Simulation summary

CrSbS3 (space group P21/m) / r2SCAN+rVV10 / magnetic moment: 0.6 μB/atom
Nb2PdS6 (space group C2/m) / r2SCAN+rVV10 / magnetic moment: 0.0 μB/atom
Na3YbSi2O7 (space group P63/m) / r²SCAN / magnetic moment: 0.0 μB/atom
Mg2Zr4Ti (space group Cmmm) / r²SCAN / magnetic moment: 0.0 μB/atom
Sr2LaO3 (space group I4/mmm) / r²SCAN / magnetic moment: 0.0 μB/atom
ordered InAs0.5P0.5 (space group I-42d) / HSE06 / magnetic moment: 0.0 μB/atom
AcMg9Ag2 (space group I41/amd) / r²SCAN / magnetic moment: 0.0 μB/atom
FeNb3Se10 (space group Pm) / r2SCAN+rVV10 / magnetic moment: 0.2 μB/atom
K3GdBr6 (space group C2) / r2SCAN+rVV10 / magnetic moment: 0.7 μB/atom
PaFeSi2 (space group Pnma) / r²SCAN / magnetic moment: 0.0 μB/atom
Cr2Co3Ir3 (space group Amm2) / r²SCAN / magnetic moment: 0.2 μB/atom
AlMoO4 (space group C2/m) / r²SCAN / magnetic moment: 0.0 μB/atom
RbNi(CO3)2 (space group C2/c) / r2SCAN+U / magnetic moment: 0.0 μB/atom
MgNi3C (space group Pm-3m) / r2SCAN+D4 / magnetic moment: 0.1 μB/atom
InAlP2 (space group P-4m2) / r2SCAN+rVV10 / magnetic moment: 0.0 μB/atom
ordered HfSe0.5S2.5 (space group Pm) / r2SCAN+rVV10 / magnetic moment: 0.0 μB/atom